| crystal | space group | system | method | average potential vs. Li metal for complete Li removal, calculated with PBEsol+U+V [V] |
|---|---|---|---|---|
| LiFeSi2O6 clinopyroxene | No. 14 | element: Li | PBEsol+U+V (each end's U and V by linear response) | 5.32 |